With PBE0, we obtain for K2B4O7 (potassium tetraborate) (P-1) a volume of the conventional unit cell of 630.8 Å³, a number of formula units Z of 4 and a volume per atom of 12.13 Å³.
With PBE, we obtain for Sr2MgIrO6 (Fm-3m) a volume of the unit cell of 503.5 Å³, a number of formula units Z of 4 and a volume per atom of 12.59 Å³.
Calculations on LaCrO3 (R-3c) with MACE-MPA-0 (machine-learned potential) (remark: not the ground state) yield a unit cell volume (hexagonal axes) of 368.5 Å³, a number of formula units Z of 6 and a volume per atom of 12.28 Å³.
With r2SCAN+rVV10, we obtain for Pb2BiInTeSe3 (Pmmm) a unit cell volume (Z = 1) of 234.2 Å³.